- Sc₈SiSe₄S₃ (R3̄m, #166): DFT (r2SCAN) unit cell volume (hexagonal axes, Z = 3) 931.2 Å³
- Sr₂MgBN₃ (P4/mmm, #123): MACE-MPA-0 (machine-learned potential) unit cell volume 112.8 Å³, number of atoms in the cell 7
- TiWGe4 (F222): MACE-MPA-0 (machine-learned potential) unit cell volume (24 atoms) 376.0 Å³
- Ag₂ZnSn (I4̄m2, #119): DFT-PBEsol unit cell volume (8 atoms) 143.6 Å³, volume per atom 17.95 Å³
- Ag12InSn2 (I4/m): DFT (r2SCAN) unit cell volume (30 atoms) 551.8 Å³
- In₃Ga₁₁ (Immm, #71): DFT (r2SCAN) unit cell volume 563.6 Å³, number of atoms in the cell 28, volume per atom 20.13 Å³
- YbAuBi (P6₃mc, #186): r2SCAN+rVV10 unit cell volume (6 atoms) 151.9 Å³, volume per atom 25.31 Å³
- CuScSe₂ (I4₁/amd, #141): DFT-PBE unit cell volume 318.5 Å³, number of formula units Z 4